## Ca3Pa2ZrN6 (C2/m, monoclinic)
r²SCAN results
electron occupation of the 6d subshell per protactinium atom: 2.0
band center ε_6d − EF of occupied Pa states: -4.36 eV
electron occupation of the 5f subshell per protactinium atom: 1.6
band center ε_5f − EF of occupied Pa states: -2.83 eV
electron occupation of the 4d subshell per zirconium atom: 2.2
band center ε_4d − EF of occupied Zr states: -3.62 eV

## NiCu (C2/m, monoclinic)
r²SCAN results
electron occupation of the 3d subshell per nickel atom: 8.9
band center ε_3d − EF of occupied Ni states: -1.70 eV
electron occupation of the 3d subshell per copper atom: 9.8
band center ε_3d − EF of occupied Cu states: -2.93 eV

## Ca2TiIr3 (P63/mmc, hexagonal)
r²SCAN results
electron occupation of the 3d subshell per titanium atom: 2.8
band center ε_3d − EF of occupied Ti states: -2.34 eV
electron occupation of the 5d subshell per iridium atom: 8.3
band center ε_5d − EF of occupied Ir states: -2.60 eV

## La6Ir2AsSe3 (C2/m, monoclinic)
r²SCAN+rVV10 results
electron occupation of the 5d subshell per lanthanum atom: 2.0
band center ε_5d − EF of occupied La states: -2.95 eV
electron occupation of the 4f subshell per lanthanum atom: 0.2
band center ε_4f − EF of occupied La states: -2.38 eV
electron occupation of the 5d subshell per iridium atom: 8.1
band center ε_5d − EF of occupied Ir states: -2.62 eV

## Zr2Ir5Ga (Pbam, orthorhombic)
r²SCAN results
electron occupation of the 4d subshell per zirconium atom: 3.0
band center ε_4d − EF of occupied Zr states: -3.57 eV
electron occupation of the 5d subshell per iridium atom: 7.9
band center ε_5d − EF of occupied Ir states: -3.12 eV
electron occupation of the 4s subshell per gallium atom: 1.1
band center ε_4s − EF of occupied Ga states: -7.63 eV

## Ca6Sn2O (Fm-3m, cubic)
r²SCAN results
electron occupation of the 5s subshell per tin atom: 1.7
VBM-referenced center of mass of the occupied Sn 5s partial DOS: -6.85 eV
electron occupation of the 5p subshell per tin atom: 4.5
VBM-referenced center of mass of the occupied Sn 5p partial DOS: -1.42 eV
electron occupation of the 2p subshell per oxygen atom: 5.4
VBM-referenced center of mass of the occupied O 2p partial DOS: -5.08 eV

## C6H12CuN2O4 (P21/c, monoclinic)
r²SCAN+rVV10 results
electron occupation of the 2p subshell per nitrogen atom: 3.5
VBM-referenced center of mass of the occupied N 2p partial DOS: -5.69 eV
electron occupation of the 1s subshell per hydrogen atom: 0.6
VBM-referenced center of mass of the occupied H 1s partial DOS: -5.69 eV
electron occupation of the 3d subshell per copper atom: 9.3
VBM-referenced center of mass of the occupied Cu 3d partial DOS: -2.05 eV

## Pa2CmO6 (P-3m1, trigonal)
r²SCAN results
electron occupation of the 6d subshell per protactinium atom: 1.4
band center ε_6d − EF of occupied Pa states: -6.74 eV
electron occupation of the 5f subshell per protactinium atom: 1.6
band center ε_5f − EF of occupied Pa states: -3.87 eV
number of electrons in occupied 6d states per curium atom: 1.1
occupied Cm 6d band center relative to the Fermi level: -5.89 eV

## TiVWMo (F-43m, cubic)
r²SCAN results
electron occupation of the 3d subshell per titanium atom: 2.9
band center ε_3d − EF of occupied Ti states: -1.64 eV
electron occupation of the 3d subshell per vanadium atom: 3.9
band center ε_3d − EF of occupied V states: -1.57 eV
electron occupation of the 5d subshell per tungsten atom: 5.0
band center ε_5d − EF of occupied W states: -2.32 eV

## RbTlCdBr4 (P21/m, monoclinic)
r²SCAN+rVV10 results
electron occupation of the 4p subshell per rubidium atom: 6.0
VBM-referenced center of mass of the occupied Rb 4p partial DOS: -9.44 eV
electron occupation of the 6s subshell per thallium atom: 2.0
VBM-referenced center of mass of the occupied Tl 6s partial DOS: -3.26 eV
electron occupation of the 6p subshell per thallium atom: 0.8
electron occupation of the 4d subshell per cadmium atom: 10

## potassium lithium yttrium fluoride (KLiYF5) (P21/c, monoclinic)
r²SCAN results
electron occupation of the 3p subshell per potassium atom: 6.0
VBM-referenced center of mass of the occupied K 3p partial DOS: -9.02 eV
electron occupation of the 4d subshell per yttrium atom: 1.0
VBM-referenced center of mass of the occupied Y 4d partial DOS: -1.86 eV
electron occupation of the 2p subshell per fluorine atom: 5.7
VBM-referenced center of mass of the occupied F 2p partial DOS: -1.03 eV

## Ti6FeIn2 (Amm2, orthorhombic)
r²SCAN results
electron occupation of the 3d subshell per titanium atom: 2.9
band center ε_3d − EF of occupied Ti states: -1.23 eV
electron occupation of the 3d subshell per iron atom: 6.9
band center ε_3d − EF of occupied Fe states: -2.11 eV
electron occupation of the 5s subshell per indium atom: 1.2
band center ε_5s − EF of occupied In states: -5.83 eV

## AcCoH6 (R-3m)
r²SCAN results
electron occupation of the 6d subshell per actinium atom: 1.8
VBM-referenced center of mass of the occupied Ac 6d partial DOS: -2.80 eV
electron occupation of the 5f subshell per actinium atom: 0.5
VBM-referenced center of mass of the occupied Ac 5f partial DOS: -1.96 eV
electron occupation of the 3d subshell per cobalt atom: 7.8
VBM-referenced center of mass of the occupied Co 3d partial DOS: -0.78 eV

## La2ScAl (P4mm, tetragonal)
r²SCAN results
electron occupation of the 3p subshell per aluminum atom: 2.2
band center ε_3p − EF of occupied Al states: -1.79 eV

## Y2Ir3Ga9 (Cmcm)
r²SCAN results
electron occupation of the 4p subshell per gallium atom: 2.1
band center ε_4p − EF of occupied Ga states: -3.94 eV

## BaEu2PdO5 (P4/mbm, tetragonal)
r²SCAN results
electron occupation of the 4d subshell per palladium atom: 8.5
VBM-referenced center of mass of the occupied Pd 4d partial DOS: -2.58 eV
electron occupation of the 2p subshell per oxygen atom: 4.9
VBM-referenced center of mass of the occupied O 2p partial DOS: -2.62 eV

## Ag3Ga2Al6 (R-3m, rhombohedral)
r²SCAN results
electron occupation of the 3p subshell per aluminum atom: 2.2
band center ε_3p − EF of occupied Al states: -4.35 eV

## C4H9N3O6 (P1, triclinic)
r²SCAN+rVV10 results
electron occupation of the 2p subshell per nitrogen atom: 3.3
VBM-referenced center of mass of the occupied N 2p partial DOS: -6.37 eV

## Nb4Ga2C (Fd-3m, cubic)
r²SCAN results
electron occupation of the 4d subshell per niobium atom: 4.1
band center ε_4d − EF of occupied Nb states: -2.53 eV
electron occupation of the 4s subshell per gallium atom: 1.0
band center ε_4s − EF of occupied Ga states: -7.14 eV
electron occupation of the 4p subshell per gallium atom: 2.2
band center ε_4p − EF of occupied Ga states: -2.88 eV

## Mg5InBi4 (C2/m)
r²SCAN+rVV10 results
electron occupation of the 5s subshell per indium atom: 1.5
band center ε_5s − EF of occupied In states: -4.63 eV
electron occupation of the 5p subshell per indium atom: 1.6
electron occupation of the 6s subshell per bismuth atom: 1.8
band center ε_6s − EF of occupied Bi states: -11.12 eV
electron occupation of the 6p subshell per bismuth atom: 4.5

## orcelite (Ni5As2)
r²SCAN results
electron occupation of the 3d subshell per nickel atom: 8.9
band center ε_3d − EF of occupied Ni states: -2.02 eV
electron occupation of the 4s subshell per arsenic atom: 1.6
band center ε_4s − EF of occupied As states: -12.94 eV
electron occupation of the 4p subshell per arsenic atom: 3.8
band center ε_4p − EF of occupied As states: -5.61 eV

## ScCoZn (Pnma, orthorhombic)
r²SCAN results
electron occupation of the 3d subshell per scandium atom: 2.0
band center ε_3d − EF of occupied Sc states: -1.86 eV
electron occupation of the 3d subshell per cobalt atom: 8.0
band center ε_3d − EF of occupied Co states: -1.90 eV
electron occupation of the 3d subshell per zinc atom: 9.9
band center ε_3d − EF of occupied Zn states: -7.30 eV

## CrFeIr (P-6m2, hexagonal)
r²SCAN results
electron occupation of the 3d subshell per chromium atom: 5.0
band center ε_3d − EF of occupied Cr states: -2.83 eV
electron occupation of the 3d subshell per iron atom: 6.6
band center ε_3d − EF of occupied Fe states: -3.67 eV
electron occupation of the 5d subshell per iridium atom: 8.0
band center ε_5d − EF of occupied Ir states: -3.78 eV

## Y(SeO3)F (P-1)
r²SCAN results
electron occupation of the 2p subshell per fluorine atom: 5.6
VBM-referenced center of mass of the occupied F 2p partial DOS: -3.46 eV

## FeCu4ZnAl2 (P4/mmm, tetragonal)
r²SCAN results
electron occupation of the 3d subshell per iron atom: 6.7
band center ε_3d − EF of occupied Fe states: -2.88 eV
electron occupation of the 3d subshell per copper atom: 9.7
band center ε_3d − EF of occupied Cu states: -3.80 eV
electron occupation of the 3d subshell per zinc atom: 10
band center ε_3d − EF of occupied Zn states: -8.01 eV

## C12H16CoN6O2S2 (P-1, triclinic)
r²SCAN+rVV10 results
electron occupation of the 2p subshell per nitrogen atom: 3.5
VBM-referenced center of mass of the occupied N 2p partial DOS: -4.87 eV
electron occupation of the 1s subshell per hydrogen atom: 0.6
VBM-referenced center of mass of the occupied H 1s partial DOS: -6.72 eV
electron occupation of the 3p subshell per sulfur atom: 4.3
VBM-referenced center of mass of the occupied S 3p partial DOS: -2.44 eV

## SrNiSn3 (I4mm, tetragonal)
r²SCAN results
electron occupation of the 3d subshell per nickel atom: 9.0
band center ε_3d − EF of occupied Ni states: -2.03 eV
electron occupation of the 5s subshell per tin atom: 1.6
band center ε_5s − EF of occupied Sn states: -7.35 eV
electron occupation of the 5p subshell per tin atom: 2.9
band center ε_5p − EF of occupied Sn states: -3.03 eV

## Y3AsSe2 (P-3m1, trigonal)
r²SCAN results
electron occupation of the 4d subshell per yttrium atom: 2.1
electron occupation of the 4s subshell per arsenic atom: 1.5
band center ε_4s − EF of occupied As states: -11.53 eV
electron occupation of the 4p subshell per arsenic atom: 3.9
band center ε_4p − EF of occupied As states: -3.40 eV
electron occupation of the 4p subshell per selenium atom: 4.6

## Tl2AmP2S7 (C2/m, monoclinic)
r²SCAN+rVV10 results
electron occupation of the 6s subshell per thallium atom: 1.9
VBM-referenced center of mass of the occupied Tl 6s partial DOS: -3.96 eV
electron occupation of the 6p subshell per thallium atom: 0.8
electron occupation of the 6d subshell per americium atom: 1.9
electron occupation of the 5f subshell per americium atom: 6.3
VBM-referenced center of mass of the occupied Am 5f partial DOS: -0.69 eV

## SmTiGe (I4/mmm, tetragonal)
r²SCAN results
electron occupation of the 4p subshell per germanium atom: 3.2
band center ε_4p − EF of occupied Ge states: -2.23 eV

## ordered AgTe0.5S0.5 (P21, monoclinic)
r²SCAN results
electron occupation of the 3p subshell per sulfur atom: 4.7
VBM-referenced center of mass of the occupied S 3p partial DOS: -3.36 eV

## Sr2MnIr4Ge3 (P-4m2, tetragonal)
r²SCAN results
electron occupation of the 4p subshell per germanium atom: 3.0
band center ε_4p − EF of occupied Ge states: -3.99 eV